r²SCAN gives BaCaMg in P4/nmm an electronic density of states at the Fermi level N(EF) of 0.86 per eV per atom.

r²SCAN gives CdPt3O6 in Cmmm (at 600 kelvin) a lattice thermal conductivity (kL) of 18 W/mK, an isotopically pure lattice thermal conductivity of 18 W/mK, a phonon thermal conductivity for a grain size of 100 nm of 10 W/mK, a phononic thermal diffusivity of 5.6 mm²/s, a ρc_v of 3.24 MJ/(m³ K) and a heat-capacity-weighted relative anharmonic linewidth (% of phonon frequency) of 1.1.

derived from AMSET without the carriers' screening of phonons (r²SCAN's bands fitted to HSE06's, with spin-orbit coupling), and from the phonons' Boltzmann equation (r²SCAN) gives Ge3P4 in P-43m a peak n-type ZT at 600 K with the lattice thermal conductivity scaled from 300 K of 0.216.

HSE predicts that C8H11ClCuN2O3S in P-1 has a calculated band gap of 3.7 eV.